According to r2SCAN+U, Ba₈CaNi₇F₃₂ (space group #1) (remark: the magnetic order is undecided) has a net magnetic moment of 2.00 μB/formula unit.
According to r2SCAN+rVV10, TeSeO₄ (space group #9) has a net magnetic moment of 0.00 μB/formula unit.
According to r2SCAN+rVV10, KVN₂ (space group #15) has a net magnetic moment of 0.00 μB/formula unit.
According to r2SCAN+rVV10, MgZn2Se3 (space group Cc) has a net magnetic moment of 0.00 μB/formula unit.
At the r2SCAN+rVV10 level, LaNiGa₂ (space group #63) shows a net magnetic moment of 0.00 μB/formula unit.
According to r2SCAN meta-GGA, Co₃AgCu₂ (space group #156) (remark: another spin order may be lower) has a net magnetic moment of 5.44 μB/formula unit.
At the r2SCAN+rVV10 level, In₅Te₄Se₄ (space group #10) shows a net magnetic moment of 0.00 μB/formula unit.
According to r2SCAN meta-GGA, BaTm₂NiO₅ (space group #62) (remark: 4f moments left out) has a net magnetic moment of 0.00 μB/formula unit.
According to r2SCAN meta-GGA, WReC₂ (space group #44) has a net magnetic moment of 0.00 μB/formula unit.
At the r2SCAN+rVV10 level, In₅BiSb₄ (space group #82) shows a net magnetic moment of 0.00 μB/formula unit.
According to r2SCAN+rVV10, CrB-type ScSi (space group Cmcm) has a net magnetic moment of 0.00 μB/formula unit.
According to optB86b-vdW, CsCl-type GdRh has a net magnetic moment of 7.01 μB/formula unit.
According to DFT (PBEsol), PdPt6Ni5 (space group Immm) has a net magnetic moment of 5.80 μB/formula unit.
At the r2SCAN meta-GGA level, Cr2Te3 (space group P-31c) shows a net magnetic moment of 6.0 μB/formula unit.
According to r2SCAN meta-GGA, SrFe₄Sb₁₂ (space group #204) has a net magnetic moment of 0.00 μB/formula unit.
According to r2SCAN meta-GGA, U₃PtP₃ (space group #160) has a net magnetic moment of 7.81 μB/formula unit.
At the r2SCAN meta-GGA level, W₆Ge (space group #123) shows a net magnetic moment of 0.00 μB/formula unit.
At the WC level, CaCdFe₅Zn₅ (space group #156) (remark: another spin order may be lower) shows a net magnetic moment of 11.09 μB/formula unit.
According to r2SCAN meta-GGA, Sr₁₂Sn₄N₃ (space group #123) has a net magnetic moment of 1.30 μB/formula unit.
According to r2SCAN meta-GGA, Ti₈Si (space group #8) (remark: the magnetic order is undecided) has a net magnetic moment of 0.03 μB/formula unit.
According to PW91, MnZn (space group #221) (remark: not the ground state) has a net magnetic moment of 2.81 μB/formula unit.
According to r2SCAN+rVV10, Ac₂SnTe₄Se₃ (space group #11) has a net magnetic moment of 0.00 μB/formula unit.
According to r2SCAN meta-GGA, LaPdGe (space group Pmmn) has a net magnetic moment of 0.00 μB/formula unit.
According to PBE+U, CaCuFeF6 (space group P-31c) has a net magnetic moment of 0.00 μB/formula unit.